First-principles data

compound  symmetry  system  theory  result
Sc10Ge4N3  I4/mmm, no. 139  substitutional carbon on the nitrogen site (site 1 of 2), substituted fraction x = 1/6  r²SCAN  DOS near E_F (about ±0.4 eV) 0.569 states/eV per atom
BaSrFe4O8  Imm2  -  r²SCAN+U  electric field gradient V_zz at Ba -12.9 ×10²¹ V/m²; barium electric field gradient (EFG) asymmetry parameter 0.07; unsigned quadrupole coupling constant (QCC) of Ba 73.6 MHz; position of the highest-frequency peak in the barium NQR spectrum 36.8 MHz; electric field gradient V_zz at Sr 4.77 ×10²¹ V/m²; strontium electric field gradient (EFG) asymmetry parameter 0.72